r2SCAN meta-GGA predicts that monoclinic AlNbTaMoC<sub>3</sub> [Pm] has a formation energy of -0.29 eV/atom.

GGA-PBEsol gives orthorhombic CuYBaS<sub>3</sub> [Cmcm] (strained +3.38% in shear between [001] and [010]) an E<sub>strained</sub> − E<sub>unstrained</sub> of 0.917 meV/atom and a shearing stress of 0.415 GPa.

r2SCAN meta-GGA gives chlorothionite K<sub>2</sub>CuSO<sub>4</sub>Cl<sub>2</sub> an electron effective mass of 15.00 m₀.

r2SCAN+U gives orthorhombic perovskite CrYbO<sub>3</sub> a n(Yb 5d) per atom summed over filled states of 1.1, an occupied Yb 5d band centre relative to the VBM of -3.98 eV, a n(Yb 4f) per atom summed over filled states of 13.1, an occupied Yb 4f band centre relative to the VBM of -1.73 eV, a n(Cr 3d) per atom summed over filled states of 4.1 and an occupied Cr 3d band centre relative to the VBM of -2.40 eV.